First-principles data

We ran r2SCAN with HSE06 band edges on interstitial Sc in scheelite-type ScVO4 (space group I41/a) (in the growth that favours it most) and found that its formation energy with Fermi level in mid gap is 2.64 eV.
We ran r2SCAN with HSE06 band edges on the hydrogen interstitial (H_i) in Cd5OS4 (space group I-4m2) (growth conditions giving the lowest defect formation energy) and found that its formation energy with Fermi level in mid gap is -0.46 eV.